Calculated properties

[r2SCAN meta-GGA] CaY2Cu6 (P6/mmm): mean density of states in a window of roughly ±0.4 eV centred on E_F = 0.554 states/eV per atom
[r2SCAN meta-GGA] intermetallic Sr2MgCu2 (Immm, #71): average Sr Bader charge = 1.21 e, average Mg Bader charge = 0.54 e, average Cu Bader charge = -1.48 e
[r2SCAN meta-GGA] Zr4CoNiAs2 (Pm) (remark: metallic, and in good metals electrons carry most of the heat): ratio of bulk to shear moduli (K/G) = 1.74, v_l = 5.87 km s⁻¹, transverse elastic wave velocity v_t = 3.35 km s⁻¹, average speed of sound = 3.72 km s⁻¹, T_D = 425 K, minimum phonon thermal conductivity = 1.0 W/m-K
[r2SCAN shifted to the HSE06 gap] I2 O5 (P2_1/c, #14): n (λ = 589 nm, E at 7° to c) = 2.11, refractive index for 589 nm light polarised parallel to the b-axis = 2.21, index of refraction at 589 nm approximately perpendicular to the bc-plane = 2.38
[r2SCAN meta-GGA] ZnAs2 (zinc arsenide) (I4_122, #98): ratio of bulk to shear moduli (K/G) = 1.65, v_l = 4.19 km s⁻¹, transverse elastic wave velocity v_t = 2.43 km s⁻¹, average speed of sound = 2.69 km s⁻¹, T_D = 288 K, minimum phonon thermal conductivity = 0.65 W/m-K; vs experimental value: ZnAs2 (monoclinic, P21/c): Debye temperature = 234 K
[r2SCAN+SOC] TiS3 (P21/m) (remark: The undoped crystal's own electrons and holes change the coefficient by 10 μV/K or more up to 10¹⁹ per cm³ at 600 K and up to 10¹⁹ at 900 K, and the second set's often at heavier doping and lower temperature too. Those values hang on the gap, and on giving electrons and holes the same relaxation time. r2SCAN usually makes a gap too narrow. HSE06 gives these bands a gap of 1.08 eV): intrinsic thermopower at room temperature = 89 μV K⁻¹, intrinsic thermopower at 600 K = 48 μV K⁻¹, intrinsic thermopower at 900 K = 40 μV K⁻¹
[r2SCAN+SOC] RbK2TlBr4 (rubidium potassium thallium bromide) (P2/m, #10): spin splitting of the valence band = 0.00 meV, valence-band linear Rashba/Dresselhaus spin-splitting coefficient = 0.00 eV Å, spin-splitting energy ΔE (CB) = 0.00 meV, spin-splitting parameter α of the conduction band = 0.00 eV Å
[r2SCAN meta-GGA] Tl2CdSe4 (I-4): electronic band gap at the r2SCAN level without SOC = 0.52 eV; vs experimental value: band gap = 0.84 eV (thiogallate type)